{"compound": "Ag2AlInSe4", "space_group": "I-4", "method": "PET-OMat-S (machine-learned potential)", "unit-cell volume [Å³]": 433.7, "number of formula units Z": 2}
{"compound": "low-temperature monoclinic barium bismuthate", "space_group": "P2_1/c", "method": "r²SCAN", "unit-cell volume [Å³]": 331.4, "number of atoms in the cell": 20, "volume per atom [Å³]": 16.57}